Simulation summary

- molybdenum diselenide (MoSe2) in P-6m2: r2SCAN+D3(BJ) volume of the conventional unit cell 66.91 Å³, number of atoms in the cell 3
- Er2SbO2 in I4/mmm: DFT (PBEsol) volume of the conventional unit cell 190.3 Å³, number of formula units Z 2
- NaAuC2 in P4/mmm: DFT (PBEsol) volume of the conventional unit cell (Z = 1) 71.83 Å³
- CuAgAsP3 in P-1: r2SCAN+rVV10 volume of the conventional unit cell (12 atoms) 215.8 Å³
- TaIrAl2 in I-4m2: DFT (PBEsol) volume of the conventional unit cell (Z = 2) 120.6 Å³, volume per atom 15.07 Å³
- AgMnAuO4 in Imma: r2SCAN+U volume of the conventional unit cell (28 atoms) 353.1 Å³
- cesium telluride (Cs2Te) in Pnma: r2SCAN+rVV10 volume of the conventional unit cell 582.4 Å³, number of formula units Z 4
- In3GaSe2S4 in P1: DFT-LDA volume of the conventional unit cell (10 atoms) 216.5 Å³